Calculated properties

formula  space group  system  method  result  experiment
Hg2BeTe3  No. 36  -  r2SCAN with spin–orbit coupling  valence spin splitting 0.00 meV; valence spin splitting coefficient α 0.13 eV Å; conduction spin splitting 0.00 meV; conduction spin splitting coefficient α 0.33 eV Å  -
VAu4  No. 87  parallel magnetic moments  DFT (LDA)  magnetic moment 0.3 μB/atom  VAu4 (I4/m): saturation moment per atom 0.2 μB (0 K, approximate value, ordered alloy)
GaAl2N3  No. 139  -  DFT (r2SCAN)  lowest optical phonon at the zone centre (negative if imaginary) 199.9 cm⁻¹; mean lattice thermal conductivity at 300 K 28.80 W/(m K); lattice thermal conductivity across the c axis at 300 K 32.40 W/(m K); mean lattice thermal conductivity at 300 K with a single isotope of each element 29.02 W/(m K)  -
Ba3SnO5  No. 140  -  hybrid DFT (HSE06)  theoretical band gap 2.9 eV  -